{"formula": "HfZrO4", "sg": "I-4m2", "xc": "r2SCAN, harmonic, at constant volume", "harmonic heat capacity at 298 K by r2SCAN [J/(mol K)]": 114.0}
{"formula": "tetragonal Mn5Co3", "sg": "P4/mmm, no. 123", "xc": "r2SCAN, harmonic, at constant volume", "harmonic heat capacity at 298 K by r2SCAN [J/(mol K)]": 181.6}
{"formula": "tetragonal MoTc4Si3", "sg": "I4/mcm, no. 140", "xc": "r2SCAN, harmonic, at constant volume", "harmonic heat capacity at 298 K by r2SCAN [J/(mol K)]": 176.8}
{"formula": "tetragonal MgRhIn", "sg": "P42/mmc, no. 131", "case": "at: M", "xc": "r2SCAN, harmonic, at constant volume", "harmonic heat capacity at 298 K by r2SCAN [J/(mol K)]": 70.5}
{"formula": "hexagonal CsAgSe", "sg": "P63/mmc, no. 194", "xc": "r2SCAN+rVV10, harmonic, at constant volume", "harmonic heat capacity at 298 K by r2SCAN [J/(mol K)]": 73.5}
{"formula": "tetragonal Sr2MgWO6", "sg": "I4/m, no. 87", "xc": "r2SCAN, harmonic, at constant volume", "harmonic heat capacity at 298 K by r2SCAN [J/(mol K)]": 195}
{"formula": "sulvanite-type Cu3VTe4", "xc": "r2SCAN, harmonic, at constant volume", "harmonic heat capacity at 298 K by r2SCAN [J/(mol K)]": 189.6}
{"formula": "cubic TiC", "xc": "r2SCAN, harmonic, at constant volume", "harmonic heat capacity at 298 K by r2SCAN [J/(mol K)]": 33.8, "measured": "heat capacity = 8.08 cal/(mol K) (298.15 K, low-temperature calorimetry)"}
{"formula": "Ag2HgGeTe2Se2", "sg": "C2", "xc": "r2SCAN+rVV10, harmonic, at constant volume", "harmonic heat capacity at 298 K by r2SCAN [J/(mol K)]": 192.8}
{"formula": "triclinic Co13Pd2", "sg": "P-1, no. 2", "xc": "r2SCAN, harmonic, at constant volume", "harmonic heat capacity at 298 K by r2SCAN [J/(mol K)]": 346}
{"formula": "monoclinic Y2HfS5", "sg": "C2/m, no. 12", "xc": "r2SCAN, harmonic, at constant volume", "harmonic heat capacity at 298 K by r2SCAN [J/(mol K)]": 182.4}
{"formula": "Li2SiSe3", "sg": "Cmc21", "xc": "r2SCAN+D4, harmonic, at constant volume", "harmonic heat capacity at 298 K by r2SCAN [J/(mol K)]": 131.4}
{"formula": "cubic Tl2Ru2O7", "sg": "Fd-3m, no. 227", "xc": "r2SCAN, harmonic, at constant volume", "harmonic heat capacity at 298 K by r2SCAN [J/(mol K)]": 222}
{"formula": "orthorhombic BaRh2In5", "sg": "Immm, no. 71", "xc": "r2SCAN, harmonic, at constant volume", "harmonic heat capacity at 298 K by r2SCAN [J/(mol K)]": 194.4}
{"formula": "ilmenite-type CuVO3", "sg": "R-3, no. 148", "case": "element: Cu", "xc": "r2SCAN, harmonic, at constant volume", "harmonic heat capacity at 298 K by r2SCAN [J/(mol K)]": 96.0}
{"formula": "triclinic Hf2Ti3GeO12", "sg": "P-1, no. 2", "xc": "r2SCAN, harmonic, at constant volume", "harmonic heat capacity at 298 K by r2SCAN [J/(mol K)]": 328}
{"formula": "hexagonal LaCuSi", "sg": "P63/mmc, no. 194", "xc": "r2SCAN, harmonic, at constant volume", "harmonic heat capacity at 298 K by r2SCAN [J/(mol K)]": 70.5}
{"formula": "tetragonal Al4Si3O12", "sg": "I-42d, no. 122", "xc": "r2SCAN, harmonic, at constant volume", "harmonic heat capacity at 298 K by r2SCAN [J/(mol K)]": 285}
{"formula": "CaAg3In2", "sg": "C2/m", "xc": "r2SCAN, harmonic, at constant volume", "harmonic heat capacity at 298 K by r2SCAN [J/(mol K)]": 146.4}
{"formula": "Ti7GaC8", "sg": "Fm-3m", "xc": "r2SCAN, harmonic, at constant volume", "harmonic heat capacity at 298 K by r2SCAN [J/(mol K)]": 285}
{"formula": "tetragonal Hf2IrN2", "sg": "I4/mmm, no. 139", "xc": "r2SCAN, harmonic, at constant volume", "harmonic heat capacity at 298 K by r2SCAN [J/(mol K)]": 100.5}
{"formula": "C15b HfNi5", "xc": "r2SCAN, harmonic, at constant volume", "harmonic heat capacity at 298 K by r2SCAN [J/(mol K)]": 138.6}
{"formula": "Sc6Ni3P4S2", "sg": "Cmcm", "xc": "r2SCAN, harmonic, at constant volume", "harmonic heat capacity at 298 K by r2SCAN [J/(mol K)]": 333}
{"formula": "orthorhombic V3Cr2B6", "sg": "Cmmm, no. 65", "xc": "r2SCAN, harmonic, at constant volume", "harmonic heat capacity at 298 K by r2SCAN [J/(mol K)]": 176}